orthorhombic RuSe2 (ruthenium diselenide) [Pnnm]; PET-MAD-S 1.6 (machine-learned potential); unit cell volume 110.5 Å³; number of atoms in the cell 6
Ga3Al2Bi3Sb2 [C2]; r2SCAN+D4; cell volume 609.4 Å³; number of atoms in the cell 20; volume per atom 30.47 Å³